DFT results

crystal, symmetry, system, theory, remark, result
Ni7Ge8, P2/m, -, DFT (r2SCAN), -, formation energy -0.21 eV per atom
CaZnOS, Cmc21, -, DFT (r2SCAN), -, largest longitudinal e 0.31 C/m²; largest longitudinal d 4.3 pC/N; largest shear d 9.1 pC/N; size of hydrostatic d 0.6 pC/N; largest longitudinal g 51.0 mV m/N; largest thickness coupling k2 0.9 %
CaAu4P2, R-3m, -, DFT (PBEsol), -, formation energy -0.28 eV per atom
LiScSe2, R3m, -, DFT (r2SCAN), -, volume 22.8 Å³ per atom
MgPd2Pt, P4/mmm, -, DFT (LDA), -, density of states within about 0.2 eV of the Fermi level 0.943 states/eV per atom; mean Fermi velocity 3.618 10⁵ m/s
Pt4SrGe2, P4_2/mnm, -, DFT (r2SCAN), -, shear modulus 53.5 GPa; Young's modulus 144 GPa; Poisson ratio 0.35; density 13.5 g/cm³; hydrostatic bulk modulus 159 GPa; universal anisotropy index 0.22
BiPS4, Ibca, "(101) surface, ending in BiS4 over S, from the bulk band edges", hybrid DFT (HSE06), -, surface electron affinity 4.24 eV
Ti6Zr3SbO20, P1, -, DD-r2SCANH with spin-orbit coupling, -, computed band gap 2.36 eV
Sn2Co2Ge, P-3m1, -, DFT (r2SCAN), the magnetic order is undecided, net magnetic moment 0.43 μB per atom
Nb(110) on ZrO2-ended BaZrO3(001) (cubic perovskite structure), -, -, r2SCAN+rVV10, this method failed a lab check: a work of adhesion's change between two substrates, work of separation 1.70 J/m²; work of adhesion (at most twice the metal's surface energy) 1.70 J/m²; contact angle 108 degrees
1T-NbS2, -, "Se_S defect, sublattice concentration 1/18", r2SCAN+D3(BJ)-ATM, -, density of states within about 0.4 eV of the Fermi level 0.520 states/eV per atom
InBaAsO, Pmc2_1, -, HSE06 + SOC, -, "undoped conductivity over relaxation time (a, 600 K) 0.00021 ×10¹⁸ per Ω m s; undoped conductivity over relaxation time (a, 900 K) 0.013 ×10¹⁸ per Ω m s; undoped conductivity over relaxation time (b, 600 K) 6.4e-05 ×10¹⁸ per Ω m s; undoped conductivity over relaxation time (b, 900 K) 0.0036 ×10¹⁸ per Ω m s; undoped conductivity over relaxation time (c, 600 K) 0.00016 ×10¹⁸ per Ω m s; undoped conductivity over relaxation time (c, 900 K) 0.0094 ×10¹⁸ per Ω m s"
HgCaSrP2, Cmc2_1, "(010)-oriented surface, 8.3-Å-thick slab", sX-LDA, -, computed band gap 0.73 eV
AuAg2GeSe4, I-4, -, r2SCAN+rVV10, -, states at the Fermi level per eV per atom of its element (Ag 4d) 0.41; states at the Fermi level per eV per atom of its element (Au 5d) 0.83; states at the Fermi level per eV per atom of its element (Ge 4s) 0.014; states at the Fermi level per eV per atom of its element (Ge 4p) 0.051; states at the Fermi level per eV per atom of its element (Se 4p) 1.03
amorphous La18.18Si18.18O63.64, -, "As_Si defect, site average", DFT (r2SCAN), the same calculation in HSE06 failed its lab check; a learned potential made the glass, transition level above valence band (+1/0) 2.72 eV; transition level above valence band (0/-1) 1.28 eV; transition level above valence band (+1/-1) 2.00 eV
CdCu2GeSe2S2, Fmm2, Mg_Cu defect, r2SCAN with HSE06 band edges, -, transition level above valence band (+1/0) 1.21 eV; transition level below conduction band (+1/0) 0.01 eV
Ca2RhSi3, Fmmm, -, DFT (r2SCAN), -, absorption of a small sphere in water (400 to 700 nm) 19 μm²/μm³; absorption of a small sphere in water (700 to 1350 nm) 6.2 μm²/μm³
AuHf4GeN2, P-6m2, -, DFT (r2SCAN), -, states at Fermi level with spin-orbit coupling 0.32 per eV per atom
Cs2OsCl6, Fm-3m, 189Os Mössbauer spectrum, r2SCAN+rVV10, -, isomer shift against a source of ¹⁸⁹Ir (Os) 0.97 mm/s
crystalline Al3Ti deposited on amorphous HfSiO4, -, -, DFT (r2SCAN), a learned potential made the glass, work function of the parted electrode 4.006 eV; unrelaxed work of separation 1.303 J/m²
Al2PdSr, Cmcm, -, DFT (r2SCAN), -, elastic constant (C44) 27.3 GPa; elastic constant (C55) 58.0 GPa; elastic constant (C66) 26.8 GPa
La2NI2Br, C2/m, -, r2SCAN+rVV10, -, exfoliation energy 17.0 meV/Å²; exfoliation energy 64 meV/atom; layer ionisation energy 6.21 eV
Mo2ScCaO8, I-4, -, r2SCAN+U, -, electron density of states mass 7.4 m_e; effective density of conduction states at 300 K 5e+20 per cm³; distance to the next conduction band of its spin 0.03 eV; hole density of states mass 22 m_e; effective density of valence states at 300 K 2.7e+21 per cm³; distance to the next valence band of its spin 1.96 eV
InCa3H2, Cmcm, -, DFT (r2SCAN), -, site moments (In) 0.27 μB
ordered Ba0.2Ca0.8Pd, P4/mmm, -, DFT (r2SCAN), -, mean Bader charge (Ba) 1.09 e; mean Bader charge (Ca) 1.34 e; mean Bader charge (Pd) -1.29 e
CaMgAsO4F, C2/c, -, DFT (r2SCAN), elastically unstable, elastic constant (C44) 22.9 GPa; elastic constant (C55) 59.5 GPa; elastic constant (C66) 31.2 GPa; elastic constant (C15) 25.3 GPa; elastic constant (C25) -1.2 GPa; elastic constant (C35) -7.7 GPa
WYB4, Pbam, -, r2SCAN+rVV10, -, elongation of the equilibrium shape 1.053; flatness of the equilibrium shape 1.04; share of the equilibrium shape on its main form of face 36 %; mean surface energy of the equilibrium shape 2.86 J/m²; formation energy of a 5 nm particle -0.408 eV per atom; sphericity of the equilibrium shape 0.94
LiCsTeBr6, P312, -, PET-OMAD-S (machine-learned potential), -, formation energy -1.10 eV per atom
Ga3PdCa3, C2/m, -, DFT (r2SCAN), -, plasma frequency 2.68 eV; rms Fermi velocity 3.52 ×10⁵ m/s; resistivity times mean free path 26.4 ×10⁻¹⁶ Ω m²; lowest plasma frequency 1.93 eV; highest plasma frequency 3.43 eV; resistivity times mean free path along best axis 17.2 ×10⁻¹⁶ Ω m²
VBi2AsO8, I-4, lattice fixed to that of Y2VAsO8, DFT (r2SCAN), -, median energy of the optical transitions 6.733 eV
tetragonal GeO2(100) covered by cubic Al(100), -, -, r2SCAN+rVV10 with HSE06 band edges, this method failed a lab check: a barrier's change between two metals on one substrate, electron barrier -0.118 eV; hole barrier 3.87 eV
Mn2CsSbBr2, P222, -, DFT (r2SCAN), -, largest atomic moment 4.35 μB; magnetisation 0.14 T; lead of parallel spins over the best other order -206 meV per magnetic atom